DFT results

Crystal & Symmetry & Theory & Result \\
\hline
rhombohedral TeSe2 & R-3m, #166 & r²SCAN+rVV10 & electron DOS effective mass 0.099 m₀; effective density of states in the conduction band at 300 K 7.8e+17 per cm³; energy offset of the second conduction band from the first 0.92 eV; valence-band hole effective mass 0.60 m₀; hole density-of-states effective mass 2.4 m₀; effective valence band density of states (300 K) 9.4e+19 per cm³ \\
cubic Zn2Co3MoS8 & P-43m, #215 & r2SCAN meta-GGA & volumetric mass density 4.84 g cm⁻³; formation energy ΔEcp relative to the most competing phases 57 meV/atom; atomisation energy per atom 4.02 eV atom⁻¹ \\
orthorhombic Zr6Rh5Pt & Immm, #71 & r2SCAN meta-GGA & density of states at the Fermi energy including spin-orbit interaction 0.81 per eV per atom; atomisation energy per atom including spin-orbit effects 6.23 eV atom⁻¹ \\
orthorhombic CaAgAsO4 & Cmcm, #63 & r2SCAN meta-GGA & frequency of the lowest Γ-point optical mode (negative values denote imaginary frequencies) 36.80 1/cm \\